Calculated properties

We ran HSE06+D3(BJ) on BaBi2O4 (C2/m) and found that its unit cell volume (Z = 4) is 510.6 Å³.

When zirconium mononitride (P63/mmc) is calculated with DFT (r2SCAN), the unit cell volume (4 atoms) is 48.24 Å³.

When HfNbRuZn (I4/mmm) is calculated with DFT (LDA), the volume of the conventional unit cell is 253.6 Å³ and the number of formula units Z is 4.

When infinite-layer CuO2Sr is calculated with r2SCAN+D3(BJ)-ATM, the conventional cell volume (Z = 1) is 52.10 Å³.

We ran DFT-PBEsol on AgGa2SrZn (I-4m2) and found that its cell volume V is 204.7 Å³ and its number of atoms in the cell is 10.

When LaCoP (I41md) is calculated with DFT (r2SCAN), the unit cell volume is 235.4 Å³ and the number of atoms in the cell is 12.

When ClLiO2 (Cmcm) is calculated with HSE06+D3, the unit-cell volume is 222.7 Å³ and the number of formula units Z is 4.

When boron phosphide (P-6m2) is calculated with PET-OMat-S (machine-learned potential), the unit cell volume is 20.92 Å³ and the number of atoms in the cell is 2.